monoclinic BiAuKRb in P2$_{1}$/m | rev-vdW-DF2 | volume of the conventional unit cell (Z = 2): 293.5 Å³
hexagonal AlNb$_{4}$C$_{3}$ in P6$_{3}$/mmc | PET-OMat-S (machine-learned potential) | cell volume V: 210.5 Å³ | number of formula units Z: 2
BaSrW2O8 in I-4 | r2SCAN meta-GGA | volume of the unit cell (24 atoms): 378.3 Å³ | volume per atom: 15.76 Å³
hexagonal In$_{3}$Hf$_{2}$Sc$_{3}$ in P6$_{3}$/mcm | r2SCAN meta-GGA | unit cell volume: 373.6 Å³ | number of atoms in the cell: 16
cubic silver(I) oxide in Pn$\bar{3}$m | r2SCAN meta-GGA | unit cell volume: 107.6 Å³ | number of formula units Z: 2
cubic Al$_{2}$ScLaO$_{6}$ in Fm$\bar{3}$m | RPBE | unit cell volume: 429.8 Å³ | number of atoms in the cell: 40 | volume per atom: 10.74 Å³
antifluorite potassium telluride | r2SCAN-L | cell volume V (Z = 4): 536.9 Å³ | volume per atom: 44.74 Å³
Ba2FeTaO6 in Fm-3m | r2SCAN+rVV10 (remark: not the ground state) | cell volume (40 atoms): 529.5 Å³
LuWO4 in Cmmm | r2SCAN meta-GGA | volume of the conventional unit cell (12 atoms): 150.4 Å³
trigonal V$_{6}$N in P$\bar{3}$1m | HSE06 hybrid DFT | unit cell volume: 84.88 Å³ | number of atoms in the cell: 7
cubic Ba$_{2}$CmReO$_{6}$ in Fm$\bar{3}$m | r2SCAN meta-GGA | cell volume: 614.8 Å³ | number of atoms in the cell: 40
La4TeS3O4 in Cm | DFT (PBE) | unit cell volume (Z = 2): 497.2 Å³
tetragonal CdBa$_{2}$Te$_{2}$F$_{2}$ in P$\bar{4}$m2 | HSE06 hybrid DFT | unit cell volume: 200.5 Å³ | number of formula units Z: 1
cubic Hf$_{2}$SiN$_{4}$ in Fd$\bar{3}$m | r2SCAN meta-GGA | unit cell volume: 641.5 Å³ | number of atoms in the cell: 56
monoclinic Sn$_{2}$TiSe$_{6}$ in C2/m | r2SCAN+D3(BJ) | volume of the conventional unit cell (18 atoms): 452.2 Å³
orthorhombic PtPdNb$_{2}$Ge$_{2}$ in Pmc2$_{1}$ | DFT (PBEsol) | unit-cell volume: 187.6 Å³ | number of atoms in the cell: 12
tetragonal Ag$_{2}$LaSi$_{2}$ in I4/mmm | r2SCAN meta-GGA | unit-cell volume (Z = 2): 197.7 Å³
triclinic Cu$_{3}$Ge$_{2}$Sb$_{5}$ in P1 | r2SCAN+rVV10 | unit-cell volume (Z = 8): 1810 Å³
tetragonal Mg$_{2}$KCsSb$_{2}$ in P4mm | AM05 | volume of the unit cell: 209.0 Å³ | number of formula units Z: 1
KCl2F in P4/mmm | PET-MAD-S 1.6+D3(BJ) (machine-learned potential) | unit cell volume (4 atoms): 95.71 Å³
Al2Pd3 in I4/mmm | DFT (PBE) | volume of the conventional unit cell (Z = 2): 146.8 Å³
trigonal MgTmNaCl$_{6}$ in P$\bar{3}$1c | r2SCAN+rVV10 | cell volume (18 atoms): 443.0 Å³ | volume per atom: 24.61 Å³
rhombohedral PbPtSTe in R3m | DFT (PBE) | unit cell volume (hexagonal axes, Z = 3): 303.2 Å³
PdSe in P42/mbc | SCAN | unit cell volume: 951.4 Å³ | number of atoms in the cell: 48 | volume per atom: 19.82 Å³